Crystal	Space group	Theory	Remark	Magnetic moment [μB/formula unit]
iron hafnium germanide Fe$_{2}$HfGe	Fm$\bar{3}$m	r²SCAN	-	0.00
intermetallic Cu$_{3}$Co	Pmmm	LDA	another spin order may be lower	1.40
intermetallic RaCdTl	P6$_{3}$/mmc	r²SCAN	-	0.00
manganese zinc telluride MnZnTe$_{2}$	R3m	GGA-PBE	not the ground state	4.98
vanadium tungsten oxide V$_{2}$WO$_{8}$	Cm	r²SCAN	-	0.00
zinc rhenium oxide Zn$_{2}$Re$_{2}$O$_{9}$	C2/m	r²SCAN	-	0.00
intermetallic RuCo$_{8}$	I4/mmm	GGA-PBEsol	another spin order may be lower	12.39
PdSi$_{3}$P$_{4}$	P$\bar{4}$3m	r2SCAN+rVV10	-	0.00